Computed values

Formula & Space group & Theory & Result \\
\hline
LaScInN$_{3}$ & Imm2 & PBE & volume of the unit cell (12 atoms) 185.2 Å³ \\
Al$_{2}$CTe & R3m & PET-OMat-S (machine-learned potential) & cell volume V (hexagonal axes) 233.3 Å³; number of formula units Z 3; volume per atom 19.44 Å³ \\
ScZnAlO4 & R3m & PBEsol & unit-cell volume (hexagonal axes) 226.0 Å³; number of atoms in the cell 21 \\
Bi2O2S & I4/mmm & vdW-DF-cx & unit cell volume (Z = 2) 174.9 Å³ \\
Mg$_{4}$Sn$_{2}$N & I4$_{1}$/amd & r2SCAN & volume of the conventional unit cell (28 atoms) 521.4 Å³ \\
BaRuI6 & P-1 & r2SCAN & unit cell volume (Z = 1) 308.0 Å³; volume per atom 38.50 Å³ \\
ordered ZnSi$_{0.75}$Ge$_{0.25}$O$_{3}$ & P$\bar{1}$ & r2SCAN & cell volume 170.8 Å³; number of atoms in the cell 20; volume per atom 8.538 Å³ \\
LaAl3C3 & P63/mmc & r2SCAN & unit-cell volume 188.2 Å³; number of atoms in the cell 14; volume per atom 13.44 Å³ \\